We ran DFT-r2SCAN on orthorhombic CaHfRu6B4 (space group Pmmm) and found that its hyperbolic bandwidth is 0.00 eV and its avg. Im ε_inter for λ from 800 to 2500 nm is 48. We ran DFT-r2SCAN on orthorhombic LaCoAl4 (space group Pmma) and found that its interband contribution to ε2 at 0.5 eV is 20, its interband contribution to ε2 at 0.75 eV is 22, its interband contribution to ε2 at 1 eV is 29, its interband contribution to ε2 at 1.25 eV is 42, its interband contribution to ε2 at 1.5 eV is 41 and its interband contribution to ε2 at 2 eV is 27. We ran r2SCAN+rVV10 on orthorhombic BaIn2Te2S2 (space group Cccm) (temp. 300 K) and found that its median heat-carrier speed in the most thermally conductive direction is 1.4 km s⁻¹ and its median phonon lifetime (heat-carrying modes, κ_max direction) is 12 ps. When Sr3Al2Sn3 (space group Cmcm) is calculated with DFT-r2SCAN, the lightness (L*) is 76, the CIELAB a* (+ red, − green) is -2, the CIELAB b* (+ yellow, − blue) is -4 and the chroma (C*ab) is 4. We ran r2SCAN+rVV10 on Nb(110) on In2O3(110) (bixbyite structure) (remark: this method failed its lab check) and found that its W_sep is 3.05 J/m^2, its work of adhesion (limited to the metal's work of cohesion) is 3.05 J/m^2 and its contact angle (CA) is 77 deg. When tetragonal LaMg3In4 (space group P4/mmm) is calculated with DFT-r2SCAN, the La 5d PDOS at EF (states/eV/La atom) is 0.52, the La 4f PDOS at EF (states/eV/La atom) is 0.11, the In 5s PDOS at EF (states/eV/In atom) is 0.072 and the In 5p PDOS at EF (states/eV/In atom) is 0.33. When zircon-type lutetium orthovanadate (space group I41/amd) is calculated with BLYP (remark: the highest of several in any direction), the Γ-point LO phonon wavenumber is 911 cm-1. We ran DFT (LDA) on tetragonal Pb2MgSi2O7 (space group P-421m) and found that its theoretical band-gap energy is 2.65 eV.